{"compound": "C13H13ClCuN2O2", "space_group": "P-1", "method": "r²SCAN+rVV10", "nitrogen 2p occupation number per atom": 3.5, "occupied N 2p band centre relative to the VBM [eV]": -5.47, "hydrogen 1s occupation number per atom": 0.6, "occupied H 1s band centre relative to the VBM [eV]": -5.95, "copper 3d occupation number per atom": 9.3, "occupied Cu 3d band centre relative to the VBM [eV]": -2.55}
{"compound": "monoclinic WO8P2", "space_group": "C2/m", "method": "r²SCAN+rVV10", "tungsten 5d occupation number per atom": 3.1, "occupied W 5d band centre relative to the VBM [eV]": -4.84, "phosphorus 3p occupation number per atom": 1.1, "occupied P 3p band centre relative to the VBM [eV]": -5.86, "oxygen 2p occupation number per atom": 4.9, "occupied O 2p band centre relative to the VBM [eV]": -3.28}
{"compound": "Zr2MnRh", "space_group": "Fm-3m", "method": "r²SCAN", "zirconium 4d occupation number per atom": 3.1, "band center ε_4d − EF of occupied Zr states [eV]": -2.35, "manganese 3d occupation number per atom": 5.7, "band center ε_3d − EF of occupied Mn states [eV]": -2.58, "rhodium 4d occupation number per atom": 8.3, "band center ε_4d − EF of occupied Rh states [eV]": -3.20}
{"compound": "orthorhombic Cu3Ga intermetallic", "space_group": "Imm2", "method": "r²SCAN", "copper 3d occupation number per atom": 9.8, "band center ε_3d − EF of occupied Cu states [eV]": -3.32, "gallium 4s occupation number per atom": 1.2, "band center ε_4s − EF of occupied Ga states [eV]": -7.34, "gallium 4p occupation number per atom": 2.8, "band center ε_4p − EF of occupied Ga states [eV]": -4.30}
{"compound": "trigonal La2Pd4GaAl intermetallic", "space_group": "P-3m1", "method": "r²SCAN", "gallium 4s occupation number per atom": 1.2, "band center ε_4s − EF of occupied Ga states [eV]": -6.84, "gallium 4p occupation number per atom": 2.1, "band center ε_4p − EF of occupied Ga states [eV]": -2.84, "aluminum 3p occupation number per atom": 2.0, "band center ε_3p − EF of occupied Al states [eV]": -2.82}
{"compound": "orthorhombic AgCs2ICl4", "space_group": "Imma", "method": "r²SCAN+rVV10", "cesium 5p occupation number per atom": 6.0, "occupied Cs 5p band centre relative to the VBM [eV]": -7.56, "silver 4d occupation number per atom": 9.8, "occupied Ag 4d band centre relative to the VBM [eV]": -2.18, "iodine 5p occupation number per atom": 4.8, "occupied I 5p band centre relative to the VBM [eV]": -1.47}
{"compound": "triclinic In2CuSeS3", "space_group": "P1", "method": "r²SCAN", "copper 3d occupation number per atom": 9.5, "band center ε_3d − EF of occupied Cu states [eV]": -2.23, "indium 5s occupation number per atom": 1.0, "band center ε_5s − EF of occupied In states [eV]": -6.23, "indium 5p occupation number per atom": 1.5, "selenium 4p occupation number per atom": 4.5}
{"compound": "rhombohedral Tl2Cu3AsF12", "space_group": "R-3m", "method": "r²SCAN+U+rVV10", "arsenic 4s occupation number per atom": 0.6, "band center ε_4s − EF of occupied As states [eV]": -13.99, "arsenic 4p occupation number per atom": 0.9, "band center ε_4p − EF of occupied As states [eV]": -10.22, "fluorine 2p occupation number per atom": 5.5, "band center ε_2p − EF of occupied F states [eV]": -6.60}
{"compound": "triclinic C10H11FeN4O3S", "space_group": "P-1", "method": "r²SCAN+rVV10", "nitrogen 2p occupation number per atom": 3.3, "occupied N 2p band centre relative to the VBM [eV]": -5.95, "hydrogen 1s occupation number per atom": 0.6, "occupied H 1s band centre relative to the VBM [eV]": -5.70, "sulfur 3p occupation number per atom": 4.4, "occupied S 3p band centre relative to the VBM [eV]": -2.27}
{"compound": "trigonal PtAuSn2 intermetallic", "space_group": "P-3m1", "method": "r²SCAN", "platinum 5d occupation number per atom": 9.1, "band center ε_5d − EF of occupied Pt states [eV]": -3.80, "gold 5d occupation number per atom": 9.6, "band center ε_5d − EF of occupied Au states [eV]": -5.20, "tin 5s occupation number per atom": 1.6, "band center ε_5s − EF of occupied Sn states [eV]": -7.46}
{"compound": "C16H14N2O3S2", "space_group": "P-1", "method": "r²SCAN+rVV10", "nitrogen 2p occupation number per atom": 3.5, "occupied N 2p band centre relative to the VBM [eV]": -3.76, "sulfur 3p occupation number per atom": 2.6, "occupied S 3p band centre relative to the VBM [eV]": -3.81}
{"compound": "BaSrPd2As4", "space_group": "Amm2", "method": "r²SCAN", "arsenic 4p occupation number per atom": 3.8, "band center ε_4p − EF of occupied As states [eV]": -3.13}
{"compound": "Fe2(C2O4)(HPO4)2·4H2O", "space_group": "P21/c", "method": "r²SCAN+U+rVV10", "phosphorus 3p occupation number per atom": 1.1, "occupied P 3p band centre relative to the VBM [eV]": -5.15, "oxygen 2p occupation number per atom": 5.0, "occupied O 2p band centre relative to the VBM [eV]": -3.21}
{"compound": "orthorhombic Fr2CrS2 (francium chromium sulfide)", "space_group": "Ibam", "method": "r²SCAN+rVV10", "chromium 3d occupation number per atom": 4.8, "occupied Cr 3d band centre relative to the VBM [eV]": -1.59, "sulfur 3p occupation number per atom": 5.1, "occupied S 3p band centre relative to the VBM [eV]": -2.91}
{"compound": "C12H18O4", "space_group": "Cc", "method": "r²SCAN+rVV10", "carbon 2p occupation number per atom": 2.8, "occupied C 2p band centre relative to the VBM [eV]": -4.86, "hydrogen 1s occupation number per atom": 0.7, "occupied H 1s band centre relative to the VBM [eV]": -5.15, "oxygen 2p occupation number per atom": 4.6, "occupied O 2p band centre relative to the VBM [eV]": -3.86}
{"compound": "orthorhombic Ta4CTe8", "space_group": "Pbam", "method": "r²SCAN+rVV10", "tantalum 5d occupation number per atom": 4.0, "band center ε_5d − EF of occupied Ta states [eV]": -3.26, "carbon 2p occupation number per atom": 3.3, "band center ε_2p − EF of occupied C states [eV]": -5.04, "tellurium 5s occupation number per atom": 1.8, "band center ε_5s − EF of occupied Te states [eV]": -11.61}
{"compound": "monoclinic ZnTiB2O6", "space_group": "P21/c", "method": "r²SCAN", "oxygen 2p occupation number per atom": 5.0, "occupied O 2p band centre relative to the VBM [eV]": -3.08}
{"compound": "rhombohedral ThNF", "space_group": "R-3m", "method": "r²SCAN", "thorium 6d occupation number per atom": 1.7, "occupied Th 6d band centre relative to the VBM [eV]": -3.58, "thorium 5f occupation number per atom": 0.6, "occupied Th 5f band centre relative to the VBM [eV]": -2.20, "nitrogen 2p occupation number per atom": 3.9, "occupied N 2p band centre relative to the VBM [eV]": -1.81}
{"compound": "monoclinic FePd4In intermetallic", "space_group": "C2/m", "method": "r²SCAN", "indium 5p occupation number per atom": 2.2, "band center ε_5p − EF of occupied In states [eV]": -3.66}
{"compound": "LuAM (Al2Lu4O9)", "method": "r²SCAN", "lutetium 5d occupation number per atom": 1.2, "occupied Lu 5d band centre relative to the VBM [eV]": -2.51, "lutetium 4f occupation number per atom": 14, "occupied Lu 4f band centre relative to the VBM [eV]": -1.53, "aluminum 3p occupation number per atom": 0.7, "occupied Al 3p band centre relative to the VBM [eV]": -3.15}
{"compound": "monoclinic UCeBr2Cl4", "space_group": "Pm", "method": "r²SCAN+U", "cerium 5d occupation number per atom": 1.5, "cerium 4f occupation number per atom": 1.2, "occupied Ce 4f band centre relative to the VBM [eV]": -1.28, "uranium 6d occupation number per atom": 1.6, "uranium 5f occupation number per atom": 3.2, "occupied U 5f band centre relative to the VBM [eV]": -0.10}
{"compound": "tetragonal MnIr5Al4 intermetallic", "space_group": "P4/mmm", "method": "r²SCAN", "manganese 3d occupation number per atom": 5.5, "band center ε_3d − EF of occupied Mn states [eV]": -2.81, "iridium 5d occupation number per atom": 8.2, "band center ε_5d − EF of occupied Ir states [eV]": -3.71, "aluminum 3p occupation number per atom": 2.2, "band center ε_3p − EF of occupied Al states [eV]": -5.31}
{"compound": "monoclinic FeTe2 (iron telluride)", "space_group": "C2/m", "method": "r²SCAN", "iron 3d occupation number per atom": 6.6, "band center ε_3d − EF of occupied Fe states [eV]": -3.23, "tellurium 5s occupation number per atom": 1.9, "band center ε_5s − EF of occupied Te states [eV]": -11.69, "tellurium 5p occupation number per atom": 4.4, "band center ε_5p − EF of occupied Te states [eV]": -3.38}
{"compound": "monoclinic C4H2N5O6Rb", "space_group": "Pc", "method": "r²SCAN+rVV10", "rubidium 4p occupation number per atom": 6.0, "occupied Rb 4p band centre relative to the VBM [eV]": -8.09, "carbon 2p occupation number per atom": 2.1, "occupied C 2p band centre relative to the VBM [eV]": -4.85, "oxygen 2p occupation number per atom": 4.5, "occupied O 2p band centre relative to the VBM [eV]": -3.17}
{"compound": "tetragonal AlAsS4", "space_group": "P-42c", "method": "r²SCAN+rVV10", "aluminum 3p occupation number per atom": 1.6, "arsenic 4s occupation number per atom": 1.4, "occupied As 4s band centre relative to the VBM [eV]": -12.43, "arsenic 4p occupation number per atom": 2.7, "sulfur 3p occupation number per atom": 4.5, "occupied S 3p band centre relative to the VBM [eV]": -2.20}
{"compound": "tetragonal MgRh2Bi intermetallic", "space_group": "I4/mmm", "method": "r²SCAN", "rhodium 4d occupation number per atom": 8.6, "band center ε_4d − EF of occupied Rh states [eV]": -2.50, "bismuth 6s occupation number per atom": 1.7, "band center ε_6s − EF of occupied Bi states [eV]": -12.13, "bismuth 6p occupation number per atom": 3.4, "band center ε_6p − EF of occupied Bi states [eV]": -4.75}
{"compound": "monoclinic RhCuAsO6", "space_group": "Cc", "method": "r²SCAN+U", "arsenic 4p occupation number per atom": 1.1, "occupied As 4p band centre relative to the VBM [eV]": -6.34, "oxygen 2p occupation number per atom": 4.9, "occupied O 2p band centre relative to the VBM [eV]": -3.73}
{"compound": "HfZr2InC", "space_group": "P4/mmm", "method": "r²SCAN", "hafnium 5d occupation number per atom": 2.9, "band center ε_5d − EF of occupied Hf states [eV]": -2.63, "zirconium 4d occupation number per atom": 3.0, "band center ε_4d − EF of occupied Zr states [eV]": -2.49, "indium 5s occupation number per atom": 1.1, "band center ε_5s − EF of occupied In states [eV]": -6.65}
{"compound": "monoclinic SnGeP2O8", "space_group": "C2/m", "method": "r²SCAN", "germanium 4p occupation number per atom": 1.0, "occupied Ge 4p band centre relative to the VBM [eV]": -7.18, "phosphorus 3p occupation number per atom": 1.1, "occupied P 3p band centre relative to the VBM [eV]": -5.76, "oxygen 2p occupation number per atom": 5.0, "occupied O 2p band centre relative to the VBM [eV]": -3.47}
{"compound": "orthorhombic Ba3Au9Sn2 intermetallic", "space_group": "Immm", "method": "r²SCAN", "barium 5p occupation number per atom": 6.0, "band center ε_5p − EF of occupied Ba states [eV]": -13.57, "gold 5d occupation number per atom": 9.8, "band center ε_5d − EF of occupied Au states [eV]": -4.27, "tin 5s occupation number per atom": 1.8, "band center ε_5s − EF of occupied Sn states [eV]": -7.07}
{"compound": "RbSr(BH4)3", "space_group": "Pna21", "method": "r²SCAN", "rubidium 4p occupation number per atom": 6.0, "occupied Rb 4p band centre relative to the VBM [eV]": -8.49, "boron 2p occupation number per atom": 2.9, "occupied B 2p band centre relative to the VBM [eV]": -0.90, "hydrogen 1s occupation number per atom": 1.0, "occupied H 1s band centre relative to the VBM [eV]": -2.08}
{"compound": "monoclinic Pb2CdOsO6 (lead cadmium osmium oxide)", "space_group": "P21/c", "method": "r²SCAN", "osmium 5d occupation number per atom": 5.1, "band center ε_5d − EF of occupied Os states [eV]": -5.06, "oxygen 2p occupation number per atom": 4.9, "band center ε_2p − EF of occupied O states [eV]": -3.96}